Computed values

| crystal | space group | case | method | VBM depth below vacuum [eV] |
|---|---|---|---|---|
| orthorhombic Co2FeO4 | Imma | (110) slab, outermost layer a half-occupied layer of Co, subsurface CoFeO4, from the bulk band edges | r2SCAN+U | 5.1 |
| ZnPo | F-43m | (110) surface | r2SCAN+rVV10 | 4.9 |
| LaYP2 | R-3m | (10-10) surface, 10.6 Å film | HSE06 hybrid DFT | 3.6 |
| monoclinic AgGaTeSe | Cc | (11-1) slab, outermost layer Se, subsurface Ga, from the bulk band edges | r2SCAN+rVV10 | 5.5 |
| C6O2N4F6 | P21/c | (100) surface | r2SCAN+rVV10 | 8.1 |
| monoclinic Ga3NAsSb | Cm | (010) slab, 3.8 Å film | r2SCAN meta-GGA | 5.5 |
| cubic ordered Ga0.75Al0.25Sb | P-43m | (100) slab, outermost layer a half-occupied layer of Ga, subsurface 2 Sb, from the bulk band edges | r2SCAN+rVV10 | 4.6 |
| chalcopyrite CuAlSe2 | - | (101) slab, outermost layer Se, subsurface Al, Se and Al, from the bulk band edges | r2SCAN meta-GGA | 5.4 |